Simulation summary

* Ga2Te5 [#87]: r²SCAN+rVV10 modulus of elasticity in shear 20.8 GPa, modulus of elasticity 48.3 GPa, Poisson's ratio 0.16, theoretical density 5.86 g/cm^3, K 22.9 GPa, elastic anisotropy (universal index) 0.39; vs experiment: density 5.85 g/cm³ (tetragonal, single crystal, directly measured density)
* Ca2RhIr3Ge4 [P-4m2]: DFT (r2SCAN) modulus of elasticity in shear 39.6 GPa, modulus of elasticity 109 GPa, Poisson's ratio 0.37, theoretical density 9.72 g/cm^3, K 144 GPa, elastic anisotropy (universal index) 0.22